Cd₄S₃Te (Cm) / DFT (r2SCAN) / volume of the unit cell 442.2 Å³ / number of formula units Z 2 / volume per atom 27.64 Å³
FeKO₆Pb₂ (R3) / DFT (LDA) (remark: not the ground state; doubtful: it relaxed to a cell whose proportions differ from the given one's by over 8%) / volume of the unit cell (hexagonal axes, Z = 3) 402.5 Å³